Computed values

Ag1 Al2 Cu1 Te4 [I-4, #82], T = 300 K
functional: r2SCAN+rVV10
κ_ph ∥ a: 4.1 W/(m K)
κ_ph ∥ b: 4.1 W/(m K)
lattice thermal conductivity κ_l in the c direction: 3.4 W/(m K)

cubic BAs, T = 300 K
functional: r²SCAN
lattice heat conductivity: 1400 W/(m K)
k_L (no isotope scattering): 1700 W/(m K)
lattice thermal conductivity κ_L for 100 nm grains: 110 W/(m K)
lattice thermal diffusivity (D_lat): 680 mm²/s
C_V: 2.07 MJ/(m³ K)
anharmonic phonon linewidth as a percentage of phonon frequency (weighted by heat capacity): 0.028
experiment: thermal conductivity = 1300 W/(m K) (cubic)

S2 Sc3 Te2 [C2/m, #12], T = 300 K
functional: r²SCAN
remark: metallic, and in good metals electrons carry most of the heat; the lattice part leaves out scattering by electrons, so may be too high
κ_ph ∥ a: 5.4 W/(m K)
κ_ph ∥ b: 7.2 W/(m K)
lattice thermal conductivity κ_l in the c direction: 5.2 W/(m K)

Ga1 Ir2 Nb2 Sb1 [I-42d, #122], T = 300 K
functional: r²SCAN
lattice heat conductivity: 19 W/(m K)
k_L (no isotope scattering): 19 W/(m K)
lattice thermal conductivity κ_L for 100 nm grains: 9.6 W/(m K)
lattice thermal diffusivity (D_lat): 9.0 mm²/s
C_V: 2.06 MJ/(m³ K)
anharmonic phonon linewidth as a percentage of phonon frequency (weighted by heat capacity): 0.30

As4 Be1 Ge2 Zn1 [I-42m, #121], T = 300 K
functional: r²SCAN
lattice heat conductivity: 29 W/(m K)
k_L (no isotope scattering): 30 W/(m K)
lattice thermal conductivity κ_L for 100 nm grains: 10 W/(m K)
lattice thermal diffusivity (D_lat): 16 mm²/s
C_V: 1.76 MJ/(m³ K)
anharmonic phonon linewidth as a percentage of phonon frequency (weighted by heat capacity): 0.39

As1 Cr1 O6 Sn1 [P42nm, #102], T = 300 K
functional: r2SCAN+U
κ_ph ∥ a: 26 W/(m K)
κ_ph ∥ b: 26 W/(m K)
lattice thermal conductivity κ_l in the c direction: 30 W/(m K)

Mg2 O4 Si1 [P-3m1, #164], T = 300 K
functional: r²SCAN
lattice heat conductivity: 9.2 W/(m K)
k_L (no isotope scattering): 9.5 W/(m K)
lattice thermal conductivity κ_L for 100 nm grains: 7.1 W/(m K)
lattice thermal diffusivity (D_lat): 3.5 mm²/s
C_V: 2.66 MJ/(m³ K)
anharmonic phonon linewidth as a percentage of phonon frequency (weighted by heat capacity): 1.3
experiment: Mg2 O4 Si1 (forsterite, Pnma): thermal conductivity = 3.3 W/(m K) (ceramic)

rhombohedral CaUO4, T = 300 K
functional: r²SCAN
lattice heat conductivity: 10 W/(m K)
k_L (no isotope scattering): 10 W/(m K)
lattice thermal conductivity κ_L for 100 nm grains: 7.3 W/(m K)
lattice thermal diffusivity (D_lat): 3.9 mm²/s
C_V: 2.57 MJ/(m³ K)
anharmonic phonon linewidth as a percentage of phonon frequency (weighted by heat capacity): 1.8

Al1 O2 S1 Y1 [P4mm, #99], T = 600 K
functional: r²SCAN
lattice heat conductivity: 11 W/(m K)
k_L (no isotope scattering): 11 W/(m K)
lattice thermal conductivity κ_L for 100 nm grains: 7.4 W/(m K)
lattice thermal diffusivity (D_lat): 4.1 mm²/s
C_V: 2.64 MJ/(m³ K)
anharmonic phonon linewidth as a percentage of phonon frequency (weighted by heat capacity): 2.4

Bi1 Dy1 Pd1 [F-43m, #216], T = 600 K
functional: r²SCAN
lattice heat conductivity: 3.3 W/(m K)
k_L (no isotope scattering): 3.3 W/(m K)
lattice thermal conductivity κ_L for 100 nm grains: 2.4 W/(m K)
lattice thermal diffusivity (D_lat): 2.0 mm²/s
C_V: 1.67 MJ/(m³ K)
anharmonic phonon linewidth as a percentage of phonon frequency (weighted by heat capacity): 1.9

Dy2O3 [P-3m1], at 600 K
functional: r²SCAN
lattice heat conductivity: 2.9 W/(m K)
k_L (no isotope scattering): 2.9 W/(m K)
lattice thermal conductivity κ_L for 100 nm grains: 2.5 W/(m K)
lattice thermal diffusivity (D_lat): 1.0 mm²/s
C_V: 2.91 MJ/(m³ K)
anharmonic phonon linewidth as a percentage of phonon frequency (weighted by heat capacity): 6.7

O9 P2 Si1 V1 [P4/ncc, #130], T = 600 K
functional: r2SCAN+U
lattice heat conductivity: 2.4 W/(m K)
k_L (no isotope scattering): 2.4 W/(m K)
lattice thermal conductivity κ_L for 100 nm grains: 2.0 W/(m K)
lattice thermal diffusivity (D_lat): 0.83 mm²/s
C_V: 2.91 MJ/(m³ K)
anharmonic phonon linewidth as a percentage of phonon frequency (weighted by heat capacity): 4.1

WTeSe [C2/m], at 300 K
functional: r2SCAN+rVV10
remark: metallic, and in good metals electrons carry most of the heat; the lattice part leaves out scattering by electrons, so may be too high
lattice heat conductivity: 9.3 W/(m K)
k_L (no isotope scattering): 9.5 W/(m K)
lattice thermal conductivity κ_L for 100 nm grains: 5.5 W/(m K)
lattice thermal diffusivity (D_lat): 5.7 mm²/s
C_V: 1.64 MJ/(m³ K)
anharmonic phonon linewidth as a percentage of phonon frequency (weighted by heat capacity): 0.65

ScAlO3 perovskite [Pnma, #62], T = 300 K
functional: r²SCAN
lattice heat conductivity: 12 W/(m K)
k_L (no isotope scattering): 12 W/(m K)
lattice thermal conductivity κ_L for 100 nm grains: 7.8 W/(m K)
lattice thermal diffusivity (D_lat): 3.8 mm²/s
C_V: 3.11 MJ/(m³ K)
anharmonic phonon linewidth as a percentage of phonon frequency (weighted by heat capacity): 1.2

Ba1 O9 V4 [P2/c, #13], T = 300 K
functional: r2SCAN+U
lattice heat conductivity: 3.6 W/(m K)
k_L (no isotope scattering): 3.6 W/(m K)
lattice thermal conductivity κ_L for 100 nm grains: 2.7 W/(m K)
lattice thermal diffusivity (D_lat): 1.4 mm²/s
C_V: 2.56 MJ/(m³ K)
anharmonic phonon linewidth as a percentage of phonon frequency (weighted by heat capacity): 1.8

Mg5 Se4 Te1 [P3m1, #156], T = 300 K
functional: r2SCAN+rVV10
lattice heat conductivity: 10 W/(m K)
k_L (no isotope scattering): 11 W/(m K)
lattice thermal conductivity κ_L for 100 nm grains: 5.7 W/(m K)
lattice thermal diffusivity (D_lat): 7.1 mm²/s
C_V: 1.40 MJ/(m³ K)
anharmonic phonon linewidth as a percentage of phonon frequency (weighted by heat capacity): 0.85